DFT results

Compound & Symmetry & System & Method & Mean distance to the nearest neighbour [Å] & Distance between the film's outermost nuclei [Å] & Shortest distance between two atoms [Å] \\
\hline
MgZr2O5(001) surface & Cmcm & slab thickness = 15.6 Å & PBEsol & 1.986 & 14.55 & 1.836 \\